Simulation summary

compound, symmetry, method, shear elastic modulus [GPa], modulus of elasticity [GPa]
Sr(N3)2, Fddd, r2SCAN, 19, 50
NaTaO2, P6_3/mmc, r2SCAN, 119, 291